HSEsol run on cubic ZrCu₂Zn [Fm3̄m, no. 225] finished: conventional cell volume (Z = 4) = 231.0 Å³, volume per atom = 14.44 Å³
WC run on half-Heusler TiCoSb finished: conventional cell volume (Z = 4) = 197.0 Å³